[r²SCAN] RbTlPbO2 in P21/c: conventional cell volume (Z = 4) = 453.0 Å³, volume per atom = 22.65 Å³
[vdW-DF3-opt2] palladium ditelluride (PdTe2) in P-3m1: conventional cell volume (Z = 1) = 73.80 Å³
[GGA-PBE] SrNi2Sb2 in P-4m2: conventional cell volume = 111.8 Å³, number of atoms in the cell = 5, volume per atom = 22.37 Å³
[rVV10] WMoS3Se in R3m (remark: doubtful: it relaxed to a cell whose proportions differ from the given one's by over 8%): conventional cell volume (hexagonal axes) = 345.5 Å³, number of atoms in the cell = 18
[r²SCAN] SrRe2P2 in I4/mmm: conventional cell volume = 190.9 Å³, number of formula units Z = 2
[r²SCAN] Ti3WMo2B4 in Amm2: conventional cell volume = 225.8 Å³, number of atoms in the cell = 20, volume per atom = 11.29 Å³
[OFR2] BaTaP2 in R-3m: conventional cell volume (hexagonal axes) = 262.9 Å³, number of atoms in the cell = 12
[optB86b-vdW] Pd2HgCu3 in P4/mmm: conventional cell volume (Z = 1) = 85.67 Å³
[r²SCAN] Mn3FeGa2 in Cm: conventional cell volume = 164.4 Å³, number of atoms in the cell = 12, volume per atom = 13.70 Å³
[r²SCAN] BaPd2GeP in P4/nmm: conventional cell volume = 216.6 Å³, number of atoms in the cell = 10
[DFT-LDA] boron monoarsenide (BAs) in Fmm2: conventional cell volume (8 atoms) = 145.7 Å³
[rVV10] TiMo3Se8 in P-6m2: conventional cell volume = 260.0 Å³, number of atoms in the cell = 12